First-principles data

[r2SCAN meta-GGA] NbAg₆F₁₂ (space group R3̄): DOS at the Fermi level = 0.35 per eV per atom
[r2SCAN meta-GGA] NbTi₂HfC₄ (space group P2/m): DOS at the Fermi level = 0.21 per eV per atom
[r2SCAN meta-GGA] InZn₂Hf₂ (space group P4/mbm): DOS at the Fermi level = 0.32 per eV per atom
[r2SCAN meta-GGA] MgPd4Ag (space group Cmmm): DOS at the Fermi level = 0.45 per eV per atom
[r2SCAN meta-GGA] Nb₃Ta₅ (space group P4/mmm): DOS at the Fermi level = 1.31 per eV per atom
[r2SCAN meta-GGA] GaZn₄Ir (space group C2/c): DOS at the Fermi level = 0.15 per eV per atom
[r2SCAN meta-GGA] Ni2MnAl (space group Fm-3m): DOS at the Fermi level = 0.77 per eV per atom
[r2SCAN meta-GGA] AlGaSc (space group Immm): DOS at the Fermi level = 0.36 per eV per atom
[r2SCAN meta-GGA] IrNb (space group Pmma): DOS at the Fermi level = 0.76 per eV per atom
[r2SCAN meta-GGA] Sc₇CCl₁₂ (space group R3): DOS at the Fermi level = 0.28 per eV per atom
[r2SCAN meta-GGA] V2Cr4C3P3 (space group C2/c): DOS at the Fermi level = 0.50 per eV per atom
[r2SCAN meta-GGA] Ni₂CoY (space group R3̄m): DOS at the Fermi level = 0.85 per eV per atom
[r2SCAN meta-GGA] SnTiScC (space group P6₃mc): DOS at the Fermi level = 0.29 per eV per atom
[r2SCAN meta-GGA] GaSc₅Sb₂ (space group I4/mcm): DOS at the Fermi level = 0.59 per eV per atom
[r2SCAN meta-GGA] Ga₃RhZr₃Ge₂ (space group P6̄2m): DOS at the Fermi level = 0.58 per eV per atom
[r2SCAN meta-GGA] AuPdBa₅ (space group C2/c): DOS at the Fermi level = 0.53 per eV per atom
[r2SCAN meta-GGA] GaPt₂Ca₂Ge₃ (space group Cm): DOS at the Fermi level = 0.34 per eV per atom
[r2SCAN meta-GGA] Pt₂Rh₈Mn (space group C2/m): DOS at the Fermi level = 1.26 per eV per atom
[r2SCAN meta-GGA] V2CoRh5 (space group Pbam): DOS at the Fermi level = 0.54 per eV per atom
[r2SCAN meta-GGA] CuRh₃Ni₃ (space group P6₃/m): DOS at the Fermi level = 1.13 per eV per atom
[r2SCAN meta-GGA] Sc₄C₅ (space group Pbam): DOS at the Fermi level = 0.31 per eV per atom
[r2SCAN meta-GGA] WCrIr6 (space group P-6m2): DOS at the Fermi level = 0.61 per eV per atom
[r2SCAN meta-GGA] CaYGa2 (space group Amm2): DOS at the Fermi level = 0.42 per eV per atom
[r2SCAN meta-GGA] MgPt3Zn2 (space group Cmmm): DOS at the Fermi level = 0.22 per eV per atom
[r2SCAN meta-GGA] Ca5Au2Ge2 (space group Cmce): DOS at the Fermi level = 0.49 per eV per atom
[r2SCAN meta-GGA] AgPd₂Sr₃ (space group Pnma): DOS at the Fermi level = 0.52 per eV per atom
[r2SCAN+rVV10] Y₆Sb₂AsTe₃ (space group C2/m): DOS at the Fermi level = 0.34 per eV per atom
[r2SCAN meta-GGA] GaPdNi₃La (space group P2/m): DOS at the Fermi level = 0.39 per eV per atom
[r2SCAN meta-GGA] SnTi₆N (space group R3̄m): DOS at the Fermi level = 0.46 per eV per atom
[r2SCAN meta-GGA] Al₈Ag₃Sr₃ (space group Immm): DOS at the Fermi level = 0.33 per eV per atom
[r2SCAN meta-GGA] Ni₆Sc₂Si (space group C2/m): DOS at the Fermi level = 0.48 per eV per atom
[r2SCAN meta-GGA] Cr₄CoCuS₈ (space group F4̄3m): DOS at the Fermi level = 0.51 per eV per atom